DFT results

HgCd$_{4}$S$_{5}$ (Cm) by vdW-DF-C09 → conventional cell volume 492.2 Å³, number of formula units Z 2
MgSiSb2 (Pna21) by PET-OMAD-S (machine-learned potential) → volume of the unit cell (Z = 4) 477.9 Å³
Cd$_{4}$SSe$_{2}$Te (P-4m2) by r2SCAN meta-GGA → volume of the unit cell 235.7 Å³, number of formula units Z 1, volume per atom 29.46 Å³
Y$_{4}$AsP$_{2}$ (I4/mmm) by r2SCAN meta-GGA → volume of the unit cell (Z = 2) 361.3 Å³, volume per atom 25.81 Å³
TiNb3S4Se4 (P3m1) by r2SCAN+D3(BJ)-ATM → unit-cell volume 254.7 Å³, number of atoms in the cell 12, volume per atom 21.22 Å³
NiZr$_{2}$Sc (P4mm) by r2SCAN meta-GGA → conventional cell volume (Z = 1) 79.20 Å³, volume per atom 19.80 Å³
GeSn$_{2}$Se$_{2}$Te (P3m1) by BEEF-vdW → volume of the unit cell (6 atoms) 180.4 Å³, volume per atom 30.06 Å³
Bi$_{3}$CdN (Pm-3m) by HISS → unit cell volume 119.6 Å³, number of atoms in the cell 5
AlGa$_{3}$N$_{4}$ (Cm) by DFT (PBE) → unit cell volume 367.4 Å³, number of formula units Z 4, volume per atom 11.48 Å³
MgCdZn2TeS3 (Cm) by r2SCAN meta-GGA → cell volume V 382.7 Å³, number of atoms in the cell 16, volume per atom 23.92 Å³
HgCsI$_{3}$ (Pnma) by r2SCAN+rVV10 → unit-cell volume 855.2 Å³, number of atoms in the cell 20
SSeSn$_{4}$Te$_{2}$ (P4mm) by PET-OMat-S (machine-learned potential) → unit cell volume 239.3 Å³, number of formula units Z 1
Sn$_{3}$SiO$_{8}$ (C222) by rigid-ion Morse (force field) → conventional cell volume 290.6 Å³, number of formula units Z 2, volume per atom 12.11 Å³
CsGa$_{4}$O$_{4}$H$_{3}$F$_{8}$ (Cm) by r2SCAN meta-GGA → unit cell volume (Z = 2) 530.0 Å³
ScLuMgB$_{6}$ (P-6m2) by HSE03 → cell volume V (9 atoms) 92.57 Å³, volume per atom 10.29 Å³
kesterite SnZnAgCuS$_{4}$ by PET-MAD-S 1.6 (machine-learned potential) → cell volume V (Z = 2) 341.9 Å³
Ge$_{4}$S$_{6}$SeTe (R3m) by PET-OMat-S (machine-learned potential) → cell volume V (hexagonal axes) 778.0 Å³, number of atoms in the cell 36
AuRb$_{2}$Cs$_{3}$SbAs (R3m) by DFT (PBEsol) → cell volume V (hexagonal axes, Z = 3) 940.3 Å³
AlInO$_{3}$ (Cm) by DFT (PBE) → unit cell volume (Z = 4) 231.8 Å³
ordered ReS1.25Se0.75 (P3m1) by PBE+D3(BJ) → volume of the unit cell 212.3 Å³, number of atoms in the cell 12
AlBN$_{2}$ (P-4m2) by r2SCAN meta-GGA → cell volume V 32.27 Å³, number of formula units Z 1
Pt$_{5}$Te$_{4}$ (P2$_{1}$/c) by r2SCAN meta-GGA → unit-cell volume 393.3 Å³, number of atoms in the cell 18, volume per atom 21.85 Å³
Na2Zr2In2N (P-3m1) by r2SCAN+rVV10 → unit cell volume 152.2 Å³, number of formula units Z 1, volume per atom 21.75 Å³
Hg3ZrSe2Cl6 (P21/c) by r2SCAN+rVV10 → volume of the conventional unit cell 646.3 Å³, number of formula units Z 2